Computed values

GaAl4AsSb4 (space group Imm2) by PBEsol -> cell volume V 557.8 Å³, number of formula units Z 2
In3PS2 (space group Immm) by r2SCAN -> cell volume V (12 atoms) 258.1 Å³, volume per atom 21.51 Å³
copper hafnium antimonide CuHf2Sb3 (space group P-4m2) by OFR2 -> cell volume V 127.3 Å³, number of atoms in the cell 6
molybdenum tin silicide MoSnSi (space group P3_212) by PBEsol -> cell volume V (9 atoms) 145.9 Å³